Computed values

Within r²SCAN+U, TcVO4 (No. 109) (remark: the magnetic order is undecided) is found to have a total magnetic moment per atom of 0.67 μ_B/atom.
Within MGGAC, Sn5Co4Fe (No. 123) is found to have a total magnetic moment per atom of 0.46 μ_B/atom.
MnLiTe2 (No. 156) was studied in r²SCAN (remark: the magnetic order is undecided), where its total magnetic moment per atom equals 1.03 μ_B/atom.
Within r²SCAN+rVV10, Hg2AgYCaSrO6 (No. 11) is found to have a total magnetic moment per atom of 0.00 μ_B/atom.
Within vdW-DF2, MgVO3 (Cmcm) (+0.8% biaxial strain in the (100) plane) is found to have a total magnetic moment per atom of 0.20 μ_B/atom.
Within r²SCAN, RhRuMn2 (No. 123) is found to have a total magnetic moment per atom of 1.80 μ_B/atom.
AmCl2 (No. 14) was studied in PBEsol+U+SOC, where its total magnetic moment per atom equals 2.24 μ_B/atom.
Mn2NbHf (No. 225) was studied in r²SCAN, where its total magnetic moment per atom equals 0.13 μ_B/atom.